| Compound | Symmetry | Method | Result |
|---|---|---|---|
| monoclinic AlBrCl | No. 12 | r2SCAN+rVV10 | density 2.71 g/cm³; energy above competing phases 97 meV/atom; cohesive energy 3.46 eV/atom |
| tetragonal MnThAsN | No. 129 | DFT-r2SCAN | density 8.20 g/cm³; energy above competing phases -168 meV/atom; cohesive energy 5.64 eV/atom |
| LiLa2FeO6 | C2/m | DFT-r2SCAN | density 6.47 g/cm³; cohesive energy 5.89 eV/atom |
| tetragonal CuAgBaS2 | No. 119 | DFT-r2SCAN | density 5.89 g/cm³; energy above competing phases 92 meV/atom; cohesive energy 3.96 eV/atom |
| triclinic Re2Bi4O13 | No. 2 | r2SCAN+rVV10 | density 8.10 g/cm³; energy above competing phases 2 meV/atom; cohesive energy 4.91 eV/atom |
| tetragonal SnFeRh2 | No. 139 | DFT-r2SCAN | density 10.57 g/cm³; cohesive energy 5.09 eV/atom; states at Fermi level 0.26 per eV per atom |
| monoclinic Ta3ZrH4 | No. 10 | DFT-r2SCAN | density 12.35 g/cm³; energy above competing phases 102 meV/atom; cohesive energy 5.13 eV/atom; states at Fermi level 0.25 per eV per atom |
| monoclinic Pd3RbAs2 | No. 12 | DFT-r2SCAN | density 7.09 g/cm³; energy above competing phases 30 meV/atom; cohesive energy 3.59 eV/atom; states at Fermi level 0.41 per eV per atom |